r²SCAN+rVV10 predicts that BiIn₄ (Cmce) has a reflectance at 450 nm of 78 %, a reflectance at 550 nm of 78 %, a reflectance at 633 nm of 81 % and a reflectance at 650 nm of 81 %.